Simulation summary

[PET-OMat-S (machine-learned potential)] CdNbCu4 [#216] (remark: without LO-TO splitting): highest phonon wavenumber at q = 0 (without LO–TO splitting) = 322 cm^-1
[r²SCAN with HSE06 band edges] Y3CuSiS7 [#173], vacancy on the S sublattice (V_S), 6c lattice site at (0.11, 0.58, 0.74) in reduced coordinates (remark: further charges may be stable): zero-phonon line for hole capture in charge state +1 = 1.62 eV, lattice relaxation energy for hole capture by the +1 charge state = 1.51 eV, ⟨ħω⟩ (h⁺ capture, initial q = +1) = 15 meV, lower bound on the Huang–Rhys factor S for hole capture in charge state +1 = 97.5, classical NMP hole-capture barrier (initial charge state +1) = 0.00 eV
[HSE06 hybrid DFT] ordered Ba0.5Ca0.5Y2 [#123]: near-Fermi-level density of states (DOS, window half-width ≈ 0.2 eV) = 1.578 states/eV per atom
[r²SCAN+rVV10] SrGe2I6 [C2/m]: E_exf per unit area = 11.2 meV Å⁻², exfoliation energy = 63 meV/atom, exfoliation energy for a more favorable stacking order = 11.7 meV Å⁻²